ZnCaSi2 in R-3m | r2SCAN meta-GGA | unit cell volume (hexagonal axes) 235.9 Å³ | number of atoms in the cell 12
AlLi2NF2 in P4/nmm | r2SCAN meta-GGA | conventional cell volume (12 atoms) 96.96 Å³
W3Ti in Immm | EAM (force field) | conventional cell volume (8 atoms) 130.2 Å³ | volume per atom 16.28 Å³
Ga6Hg3S11 in P1 | r2SCAN meta-GGA | volume of the conventional unit cell 470.0 Å³ | number of atoms in the cell 20
TaMoTiC3 in P3m1 | r2SCAN meta-GGA | volume of the conventional unit cell 63.40 Å³ | number of atoms in the cell 6
AlNi2Ta2 in P4/mbm | GGA-PBEsol | cell volume 142.5 Å³ | number of atoms in the cell 10 | volume per atom 14.25 Å³
CoPdNi4 in P4mm | MACE-MPA-0 (machine-learned potential) | unit cell volume (6 atoms) 70.53 Å³
V2IrRh5 in I4/mmm | HSE06 hybrid DFT | cell volume V (16 atoms) 212.3 Å³
PtGaAlIn6O8 in F-43m | DFT-LDA | volume of the conventional unit cell 963.9 Å³ | number of atoms in the cell 68 | volume per atom 14.17 Å³
RuTiPb2O6 in I4/m | GGA-PBE | volume of the unit cell 250.9 Å³ | number of formula units Z 2 | volume per atom 12.55 Å³
ZnCu6Si in Fm-3m | r2SCAN meta-GGA | cell volume V 375.0 Å³ | number of formula units Z 4 | volume per atom 11.72 Å³
Al5Ni3 in Cmmm | GGA-PBEsol | cell volume 203.2 Å³ | number of atoms in the cell 16 | volume per atom 12.70 Å³
AlPb in R-3m | GGA-PBE | unit cell volume (hexagonal axes) 154.7 Å³ | number of atoms in the cell 6
barium disilicide in I4/mmm | GGA-PBE | cell volume 144.6 Å³ | number of atoms in the cell 6
OsTa3 in I4/mmm | GGA-PBE | unit cell volume (32 atoms) 544.6 Å³ | volume per atom 17.02 Å³
SiGe in C2/c | GFN1-xTB (tight binding) | cell volume V 369.6 Å³ | number of formula units Z 8 | volume per atom 23.10 Å³
C2H4N2S2 in P21/c | rVV10 | cell volume (Z = 2) 242.0 Å³ | volume per atom 12.10 Å³
Ti2ZrS2Se4 in P3m1 | optB86b-vdW | cell volume (9 atoms) 196.4 Å³
RbKNaSb in P-6m2 | PET-MAD-S 1.6+D3(BJ) (machine-learned potential) | cell volume 308.8 Å³ | number of formula units Z 2
Ti2GeO6 in I41/amd | HSE06 hybrid DFT | volume of the unit cell 397.4 Å³ | number of formula units Z 4 | volume per atom 11.04 Å³
LaY in P-3m1 | r2SCAN meta-GGA | unit-cell volume (Z = 2) 143.0 Å³
Sr2PtPd3As4 in Cm | GGA-PBE | volume of the conventional unit cell 413.9 Å³ | number of formula units Z 2
lithium in Im-3m | PET-OMAD-S (machine-learned potential) | volume of the conventional unit cell (2 atoms) 40.47 Å³ | volume per atom 20.24 Å³
Mo3Cr5 in P4/mmm | r2SCAN meta-GGA | unit cell volume (8 atoms) 104.0 Å³